Calculated properties

| compound | symmetry | method | result |
|---|---|---|---|
| WV2S6 | C2/m | PBEsol+DMFT | largest long-lived d-shell local moment in the paramagnetic state 0.228 Bohr magnetons; largest instantaneous d-electron local moment 1.798 Bohr magnetons; quasiparticle mass enhancement factor m*/mb 1.190 |
| Fe6InSb | P4/mmm | PBEsol+DMFT | largest long-lived d-shell local moment in the paramagnetic state 1.926 Bohr magnetons; largest instantaneous d-electron local moment 2.387 Bohr magnetons |
| Rh3CrAs4 | Pm | PBEsol+DMFT | largest long-lived d-shell local moment in the paramagnetic state 1.479 Bohr magnetons; largest instantaneous d-electron local moment 2.373 Bohr magnetons |
| CoCuPt8 | Cmmm | PBEsol+DMFT | largest long-lived d-shell local moment in the paramagnetic state 1.837 Bohr magnetons; largest instantaneous d-electron local moment 2.023 Bohr magnetons |